[PET-OMat-S (machine-learned potential)] InAuTe2 (P3m1): unit cell volume = 139.4 Å³, number of atoms in the cell = 4, volume per atom = 34.84 Å³
[SevenNet-l3i5+D3(BJ) (machine-learned potential)] Ti2N2S (Cmc21): unit cell volume (20 atoms) = 337.9 Å³, volume per atom = 16.89 Å³
[GGA-PBEsol] Ag3Si2 (R-3m): unit cell volume (hexagonal axes, 15 atoms) = 238.3 Å³, volume per atom = 15.89 Å³
[GGA-PBE] AlAu (P2_13): unit cell volume = 136.6 Å³, number of atoms in the cell = 8
[SevenNet-l3i5 (machine-learned potential)] Pt12WMg3 (P4/mmm): unit cell volume = 249.6 Å³, number of atoms in the cell = 16, volume per atom = 15.60 Å³
[GGA-PBEsol] cubic cesium lead trifluoride: unit cell volume = 111.2 Å³, number of formula units Z = 1
[r²SCAN] Ga4ZnCo2Ge (C2/m): unit cell volume = 485.1 Å³, number of formula units Z = 4
[GGA-PBEsol] A15 SnTa3: unit cell volume = 145.5 Å³, number of formula units Z = 2
[PET-OMat-S (machine-learned potential)] Co2CuAgO4 (P-6m2): unit cell volume (Z = 1) = 84.69 Å³, volume per atom = 10.59 Å³
[r²SCAN] YB6 (yttrium hexaboride) (Pm-3m): unit cell volume (7 atoms) = 68.40 Å³
[BEEF-vdW] MgB (R-3m): unit cell volume (hexagonal axes, 12 atoms) = 151.9 Å³
[r²SCANh] rhombohedral cadmium metastannate: unit cell volume (hexagonal axes) = 386.4 Å³, number of formula units Z = 6
[HSE] Al6Ga2Co (P-62m): unit cell volume (9 atoms) = 141.8 Å³
[r²SCAN] Ti2PbO6 (C2/m): unit cell volume = 217.1 Å³, number of formula units Z = 2, volume per atom = 12.06 Å³
[LC-ωPBE+SOC] ZnHg4Se2Te3 (R3m): unit cell volume (hexagonal axes, 30 atoms) = 887.8 Å³
[r²SCAN] In6WO12 (R-3): unit cell volume (hexagonal axes) = 702.2 Å³, number of formula units Z = 3